In$_4$TeSe$_3$ (R3m)
functional: HSE06
theoretical band gap: 1.10 eV

K3YAc2S6 (C2/m)
functional: r²SCAN+rVV10 shifted to the HSE06 gap
refractive index at long wavelengths: 2.09
electronic permittivity: 4.38
refractive index at 589 nm: 2.18
birefringence at long wavelengths: 0.095
birefringence at 589 nm: 0.115
Abbe number: 17

Sr2LaSe3 (C2/m)
functional: r²SCAN+rVV10
unscreened plasma energy of free electrons: 3.41 eV
least unscreened plasma energy over polarisations: 3.34 eV
lowest plasmon: 1.41 eV
interband onset: 1.35 eV
width of clear window above plasmon: 0.00 eV
sunlight absorbed by an opaque piece: 69 %

ZrCrAl5 (P4/mmm)
functional: r2SCAN
shear modulus: 66.1 GPa
Young's modulus: 162 GPa
Poisson ratio: 0.23
density: 3.84 g/cm³
hydrostatic bulk modulus: 98.1 GPa
universal anisotropy index: 0.47

Ag$_2$InGaO$_4$ (P-3m1), Sr replacing Ag
functional: r²SCAN with HSE06 band edges
transition level above valence band (+1/0): 1.70 eV
transition level below conduction band (+1/0): 0.05 eV

Sc$_2$V$_3$O$_8$ (P-1)
functional: r²SCAN+U
largest atomic moment: 1.48 μB
magnetisation: 0.00 T
lead of parallel spins over the best other order: -15 meV per magnetic atom

Mg$_2$Al$_2$Se$_4$S (P-3m1)
functional: r²SCAN+rVV10
mean electron mass: 0.33 m_e

Ba$_2$GaTiSe$_5$ (Cmc2$_1$)
functional: r²SCAN+rVV10
mean Bader charge (Ba): 1.44 e
mean Bader charge (Ga): 1.05 e
mean Bader charge (Ti): 1.60 e
mean Bader charge (Se): -1.11 e

GdB$_4$ (P4/mbm)
functional: r2SCAN
plasma frequency: 2.74 eV
rms Fermi velocity: 5.51 ×10⁵ m/s
resistivity times mean free path: 38.5 ×10⁻¹⁶ Ω m²
lowest plasma frequency: 2.22 eV
highest plasma frequency: 3.56 eV
resistivity times mean free path along best axis: 23.8 ×10⁻¹⁶ Ω m²

CuAl$_3$As$_2$Te$_2$ (P-4m2)
functional: HSE06
theoretical smallest direct gap: 1.599 eV

Nb$_3$Ir (Pm-3n), Mg replacing Ir, 1 in 8
functional: HSE06
density of states within about 0.4 eV of the Fermi level: 0.562 states/eV per atom

ZrGe (Fm-3m)
functional: WC
theoretical band gap: 0.00 eV
experiment: ZrGe (Pnma): band gap = 0 eV (metallic, no gap)

AgCu$_2$PuCl$_8$ (P-1)
functional: r²SCAN+rVV10
magnetisation: 0.12 T

(10-14) CsEuS$_2$ surface (R-3m), top layer S, then CsEu
functional: r²SCAN+rVV10
surface energy: 0.44 J/m2

CaPmCuSe$_3$ (P2$_1$/m)
functional: r²SCAN+rVV10
electron density of states mass: 1.3 m_e
effective density of conduction states at 300 K: 3.6e+19 per cm³
distance to the next conduction band: 0.52 eV
hole mass: 1.1 m_e
hole density of states mass: 4.0 m_e
effective density of valence states at 300 K: 2e+20 per cm³

La$_5$YIn$_6$ (Immm)
functional: r2SCAN
remark: metallic, and in good metals electrons carry most of the heat
bulk over shear modulus: 2.44
longitudinal sound speed: 3.47 km/s
transverse sound speed: 1.79 km/s
mean sound speed: 2.00 km/s
Debye temperature: 191 K
minimum lattice thermal conductivity: 0.40 W/(m K)

Cs6K3AlBi4 (P6_3/mmc)
functional: r²SCAN+rVV10
field gradient Vzz (Cs): 6.75 ×10²¹ V/m²
field gradient's asymmetry (Cs): 0.24
quadrupole coupling size (Cs): 0.560 MHz
highest NQR line (Cs): 0.119 MHz
field gradient Vzz (K): -1.64 ×10²¹ V/m²
field gradient's asymmetry (K): 0.16

ZnInGaSe$_3$S (P1)
functional: r²SCAN+rVV10
elastic constant (C45): 0.4 GPa
elastic constant (C46): 0.1 GPa
elastic constant (C56): 0.2 GPa

Lu$_2$RuNi$_3$ (R-3m), -1.2% biaxial strain in the (10-10) plane
functional: HSE06
lowest optical phonon at the zone centre (negative if imaginary): 96.03 cm⁻¹

Y$_2$Mo$_4$Ga$_3$C$_3$ (C2/c)
functional: r2SCAN
states at the Fermi level per eV per atom of its element (Y 4d): 0.37
states at the Fermi level per eV per atom of its element (Mo 4d): 0.80
states at the Fermi level per eV per atom of its element (Ga 4s): 0.020
states at the Fermi level per eV per atom of its element (Ga 4p): 0.18
states at the Fermi level per eV per atom of its element (C 2p): 0.078

LaYO$_2$Te (I4mm), n-type carriers
functional: r²SCAN + SOC
Seebeck coefficient at 600 K (doping 1e+18 per cm³): -754 μV/K
Seebeck coefficient at 600 K (doping 1e+19 per cm³): -556 μV/K
Seebeck coefficient at 600 K (doping 1e+20 per cm³): -356 μV/K
Seebeck coefficient at 600 K (doping 1e+21 per cm³): -151 μV/K

a-Ta$_{0.76}$Ba$_{0.17}$Ti$_{0.07}$O$_x$
functional: r²SCAN+rVV10
remark: a learned potential made the glass
density: 7.217 g/cm³
Young's modulus: 90.170 GPa
mean coordination of the cations: 6.255
mean bond length: 2.170 Å
formation energy: -3.137 eV/atom

Eu$_3$(BO$_3$)$_2$ (C2/c)
functional: r²SCAN and HSE06
electronic permittivity: 3.43
ionic permittivity: 5.88
refractive index: 1.85
birefringence: 0.122
reflectance below the gap: 0.089
electronic polarisability: 15.8 Å³ per formula unit

Sr2Cu3AuAl4 (P-4m2)
functional: r2SCAN
resistivity times mean free path along worst axis: 26.2 ×10⁻¹⁶ Ω m²